| crystal | space group | functional | calculated band gap [eV] |
|---|---|---|---|
| TiBa2PoO6 | R-3 | an optimally tuned hybrid with spin-orbit coupling | 2.81 |